Calculated properties

Within r2SCAN, Ge3SiO8 (Cmmm) is found to have a magnetic moment per formula unit of 0.00 μB.
Within GAM, Ta₂VMn₃ (P6₃/mmc, hexagonal) (remark: doubtful; other calculations of this phase find no net moment) is found to have a M_tot per f.u. of 4.30 μ_B.
Within r2SCAN, Na₄Tl₁₅Te₂₀ (I4, tetragonal) is found to have a net moment of 0.00 μB/formula unit.
Ta2Ag2Al2C (P-3m1) was studied in r2SCAN, where its total spin moment equals 0.00 μB/formula unit.
Ca₃TeSeS (Imm2, orthorhombic) was studied in r²SCAN+rVV10, where its total magnetic moment equals 0.00 μB/formula unit.
FeNi₉Ga₂ (P4/mmm, tetragonal) was studied in r2SCAN, where its total magnetic moment equals 7.30 μB per formula unit.
Ca₆AuIn₂ (P6̄2m, hexagonal) was studied in r2SCAN, where its magnetic moment equals 1.74 μB per formula unit.
witherite (BaCO₃) (Pnma, orthorhombic) was studied in r2SCAN, where its total spin moment per formula unit equals 0.00 μB.
CuHg(SeO₃)₂ (P2₁/c, monoclinic) was studied in PBE (remark: it relaxed far from the starting structure; in its own antiferromagnetic order), where its total spin moment equals 0.00 μB/formula unit.
Within r2SCAN, SrYScO4 (Pnma) is found to have a total spin moment of 0.00 μB/formula unit.
Within r2SCAN, Mg4Pt2AlSi (P-6m2) is found to have a total spin moment of 0.00 μB/formula unit.
Within r²SCAN+U+rVV10, Ni₁₆O₁₅(OH)₂ (P3̄m1, trigonal) is found to have a net moment of 0.00 μB/formula unit.
Zn₃WN₄ (Pmn2₁, orthorhombic) was studied in r²SCANh, where its net magnetic moment equals 0.00 μB per formula unit.
Within r2SCAN, Sc₂Mg₆N (P3̄m1, trigonal) is found to have a magnetic moment per formula unit of 0.00 μB.
Within WC, CoPd3 (I4/mmm) is found to have a magnetic moment of 2.93 μB per formula unit.
vacancy-ordered double perovskite Cs₂TeBr₆ was studied in PBE, where its net magnetic moment equals 0.00 μB/formula unit.